Within r2SCAN with the gap of HSE06, with independent particles, Tl2HgSnTe4 in I-42m is found to have a largest principal static electronic refractive index n(0) of 3.67 and an effective single-oscillator energy of 3.0 eV.